Calculated properties

Task: estimate the DFT-r2SCAN result for intermetallic Hf<sub>3</sub>Co<sub>2</sub>Au (space group P4/mmm, #123).
Answer: bulk elastic modulus 152 GPa

Task: estimate the r²SCAN+SOC result for electrons in LiTaO3 (space group Pnma).
Answer: thermoelectric power at 900 K and a carrier density of 1e+18 cm⁻³ -655 uV/K, thermoelectric power at 900 K and a carrier density of 1e+19 cm⁻³ -457 uV/K, thermoelectric power at 900 K and a carrier density of 1e+20 cm⁻³ -263 uV/K and thermoelectric power at 900 K and a carrier density of 1e+21 cm⁻³ -102 uV/K

Task: estimate the r²SCAN+rVV10 result for Cu<sub>2</sub>ZnGeTe<sub>2</sub>S<sub>2</sub> (space group P2<sub>1</sub>2<sub>1</sub>2, #18).
Answer: cell volume per atom 22 A^3/atom

Q: What does HSE06+SOC give for conduction-band electrons in magnesium tin fluoride MgSn<sub>2</sub>F<sub>6</sub> (space group P2<sub>1</sub>/c, #14)?
A: The thermoelectric power at 600 K and a carrier density of 1e+18 cm⁻³ is -661 uV/K, the thermoelectric power at 600 K and a carrier density of 1e+19 cm⁻³ is -464 uV/K, the thermoelectric power at 600 K and a carrier density of 1e+20 cm⁻³ is -271 uV/K and the thermoelectric power at 600 K and a carrier density of 1e+21 cm⁻³ is -106 uV/K.

Q: What does DFT-r2SCAN give for SrTiNb2N5 (space group Pm) (remark: the magnetic order is undecided)?
A: The magnetization M is 0.1 Bohr magnetons per atom.

Task: estimate the DFT-r2SCAN result for Zn<sub>2</sub>Te<sub>3</sub>O<sub>7</sub>(TeO<sub>3</sub>) (space group Pnma, #62).
Answer: cell volume per atom 15 A^3/atom

Q: What does r²SCAN+rVV10 give for Na2SrI4 (space group Imma)?
A: The heat of formation is -1.6 eV/atom.

Task: estimate the r²SCAN+U result for the francium cerium silver bromide Fr<sub>2</sub>CeAgBr<sub>6</sub> (space group Fm-3m, #225).
Answer: cell volume per atom 38 A^3/atom

Task: estimate the r²SCAN+SOC result for intermetallic Sc<sub>2</sub>FePt<sub>9</sub> (space group P4/mmm, #123).
Answer: magnetocrystalline anisotropy constant -1.32 MJ/m³, magnetic anisotropy ΔE -1.5 meV per magnetic atom and total spin magnetisation (μ₀M_spin) 0.33 T

Task: estimate the DFT-r2SCAN result for Yb2FeC4 (space group Ibam).
Answer: stiffness coefficient c<sub>44</sub> 49.7 GPa, stiffness coefficient c<sub>55</sub> 59.5 GPa and stiffness coefficient c<sub>66</sub> 29.6 GPa

Task: estimate the DFT-r2SCAN result for the (100) surface of SrNbO3 (space group Pnma) (ending in O over SrNbO).
Answer: out-of-plane displacement of outer oxygen atoms (positive away from the slab centre) -0.30 Å

Task: estimate the DFT-r2SCAN result for BaLa2Mg3 (space group P4/mmm).
Answer: reflectance (λ = 450 nm) 51 %, reflectance (λ = 550 nm) 57 %, reflectance (λ = 633 nm) 56 % and reflectance (λ = 650 nm) 57 %

Task: estimate the DFT-r2SCAN result for the barium indium silicide Ba<sub>2</sub>InSi (space group Amm2, #38).
Answer: shear elastic modulus 18.2 GPa, elastic modulus 45.1 GPa, Poisson's coefficient ν 0.24, mass density 4.71 g/cm^3, bulk modulus of elasticity 28.7 GPa and universal anisotropy index A^U 0.48

Task: estimate the DFT-r2SCAN result for CoGe4 (space group I4/mmm).
Answer: mean imaginary part of the interband dielectric function from 800 to 2500 nm 43

Task: estimate the GW (G₀W₀@r²SCAN) result for wolframite InTaO4 (space group P2/c).
Answer: calculated VBM–CBM gap 5.7 eV

Q: What does r²SCAN+rVV10 give for amorphous silicon boron lithium oxide (B/(Si+B+Li) = 0.11, Li/(Si+B+Li) = 0.1) (remark: a learned potential made the glass)?
A: The harmonic heat capacity at 500 K is 1.03 kJ/(kg K) and the harmonic heat capacity at 600 K is 1.10 kJ/(kg K).

Task: estimate the DFT-r2SCAN result for Cd5S2Te3 (space group Imm2).
Answer: hole effective mass m<sub>h</sub>* harmonically averaged over directions 0.438 m0

Q: What does DFT-r2SCAN give for the silver manganese aluminum telluride AgMnAlTe<sub>3</sub> (space group Cm, #8) (remark: not the ground state)?
A: The lowest Γ-point phonon frequency excluding acoustic modes (imaginary reported as negative) is 32.95 cm^-1.

Task: estimate the DFT-PBEsol result for the barium manganese tungsten oxide BaMnWO<sub>6</sub> (space group P312, #149).
Answer: lowest Γ-point phonon frequency excluding acoustic modes (imaginary reported as negative) 65.22 cm^-1

Task: estimate the r²SCAN+rVV10 result for Na2PTe3 (space group C2/m).
Answer: cell volume per atom 32 A^3/atom

Task: estimate the r²SCAN+rVV10 result for Sn<sub>3</sub>AsSe<sub>6</sub> (space group P2<sub>1</sub>/m, #11).
Answer: N(E<sub>F</sub>) with SOC 0.32 per eV per atom

Task: estimate the vdW-DF3-opt2 result for Si<sub>3</sub>C<sub>2</sub>Ge (space group Cm, #8) (remark: doubtful: it includes the strain energy of another functional's geometry).
Answer: heat of formation 0.3 eV/atom

Q: What does HSE06+SOC give for conduction-band electrons in Cu<sub>2</sub>ZrTeSe<sub>2</sub> (space group C2/m, #12)?
A: The largest ratio of power factor to scattering time at 300 K is 5.3 ×10¹⁰ W/(m K² s), the largest ratio of power factor to scattering time at 600 K is 14 ×10¹⁰ W/(m K² s) and the largest ratio of power factor to scattering time at 900 K is 21 ×10¹⁰ W/(m K² s).

Task: estimate the r²SCAN+U result for the manganese chromium tin oxide MnCr<sub>2</sub>SnO<sub>6</sub> (space group R3, #146).
Answer: μ<sub>0M</sub> 0.11 T

Task: estimate the DFT-HSE06 result for cubic antiperovskite Sr3SiO (space group Pm-3m) (remark: doubtful: the gap is so narrow that the bands may be inverted).
Answer: electron effective mass 0.06 m0

Q: What does r²SCAN+rVV10 give for B1 SrSe?
A: The bulk elastic modulus is 47 GPa.
In experiments on it, the bulk modulus is 46.7 GPa (298 K, isothermal).

Task: estimate the DFT-r2SCAN result for the lead zirconium titanium oxide Pb<sub>4</sub>Zr<sub>3</sub>TiO<sub>12</sub> (space group Pm, #6).
Answer: heat of formation -2.7 eV/atom

Task: estimate the DFT-r2SCAN result for the calcium germanide CaGe<sub>2</sub> (space group P-3m1, #164).
Answer: mass density 4.46 g/cm^3, energy above the lowest-energy combination of other phases 25 meV atom⁻¹, cohesive energy (E<sub>coh</sub>) 3.82 eV/atom and DOS at the Fermi level 0.11 per eV per atom

Task: estimate the DFT-r2SCAN result for Pu2Pt (space group Pnma) (remark: One compound that might be among its lowest competing phases, Pu31Pt20 (space group I4/mcm, with 102 atoms in its primitive cell), went uncalculated, so the energy above the hull may be too low).
Answer: E<sub>hull</sub> 17 meV atom⁻¹

Task: estimate the MACE-MPA-0 (machine-learned potential) result for intermetallic Ti<sub>2</sub>Ni<sub>2</sub>Ga (space group P4/mbm, #127).
Answer: heat of formation -0.5 eV/atom

Q: What does r²SCAN+D3(BJ) give for CdI2-type HfSe<sub>2</sub>?
A: The lattice parameter along the a axis is 3.744 Å, the lattice parameter c is 6.199 Å, the mass density is 7.423 g/cm^3, the mean NN distance is 2.662 Å, the shortest Hf nearest-neighbour distance is 2.662 Å and the longest Hf bond length in the first coordination shell is 2.662 Å.
In the lab, it shows a = 3.748 Å (CdI2 type) and a density of 7.46 g/cm³.

Task: estimate the DFT (LDA) result for intermetallic Fe<sub>2</sub>Ni<sub>2</sub>Al (space group R-3m, #166) (remark: doubtful: it includes the strain energy of another functional's geometry).
Answer: heat of formation -0.2 eV/atom